DFT results

Crystal, Symmetry, Theory, Result
ZnHf2Sb2, "Immm, orthorhombic", r2SCAN, unit cell volume 214.9 Å³; number of formula units Z 2
ordered Cd0.5Mg0.5S, "R3m, rhombohedral", MACE-MPA-0 (machine-learned potential), unit cell volume (hexagonal axes) 593.4 Å³; number of atoms in the cell 24
Ruddlesden-Popper SnBa2O4, -, PBEsol, unit cell volume 226.8 Å³; number of atoms in the cell 14; volume per atom 16.20 Å³
TaVNi6, Cmmm, SCAN+rVV10, unit cell volume (Z = 2) 180.0 Å³; volume per atom 11.25 Å³
ZnCuMg2S4, "P4mm, tetragonal", PBEsol, unit cell volume 129.2 Å³; number of atoms in the cell 8
ordered CdSe0.5Te0.5, "P-4m2, tetragonal", PBEsol+D3(BJ), unit cell volume 118.6 Å³; number of atoms in the cell 4
Li3CrF6, R-3, r²SCAN+U, "unit cell volume (hexagonal axes, 30 atoms) 299.1 Å³; volume per atom 9.970 Å³"
Mo8BS16Cl3, "R32, rhombohedral", r²SCAN+rVV10, unit cell volume (hexagonal axes) 1662 Å³; number of atoms in the cell 84
Pt4Ni3, "R3, rhombohedral", r2SCAN, unit cell volume (hexagonal axes) 285.2 Å³; number of formula units Z 3
V3AlN, Cmcm, PBEsol, unit cell volume 235.4 Å³; number of formula units Z 4; volume per atom 11.77 Å³
V3CrMg2S8, "R-3m, rhombohedral", r2SCAN, unit cell volume (hexagonal axes) 803.5 Å³; number of formula units Z 3
FeBe4Ge, "F-43m, cubic", optPBE-vdW, unit cell volume (24 atoms) 217.3 Å³
NaBaTaNbO5N, P4mm, r²SCAN+rVV10, unit cell volume (10 atoms) 132.0 Å³
Cd3ZnSeTe3, "Amm2, orthorhombic", HSE06, unit cell volume 512.6 Å³; number of formula units Z 2; volume per atom 32.04 Å³
CrKTe2, "R-3m, rhombohedral", PBEsol, unit cell volume (hexagonal axes) 339.5 Å³; number of atoms in the cell 12
Ga2Au2YSr, "P-3m1, trigonal", BLYP, unit cell volume (Z = 1) 148.0 Å³